Computed values

r2SCAN meta-GGA gives orthorhombic Ca2IrO4 (space group Cmmm) (remark: has imaginary modes; may be too low, without LO-TO splitting) a frequency of the highest phonon mode of 575 cm^-1.